- Sr3H5Br (Cmcm): r2SCAN mean atoms-in-molecules (AIM) charge on Sr 1.51 e, mean atoms-in-molecules (AIM) charge on H -0.74 e, mean atoms-in-molecules (AIM) charge on Br -0.83 e